crystal & space group & functional & mean field temperature [K] & Curie Weiss temperature [K] & magnon bandwidth [meV] \\
\hline
In$_{2}$FeSc$_{6}$ & P-62m, hexagonal & r2SCAN meta-GGA & 674 & 674 & 239 \\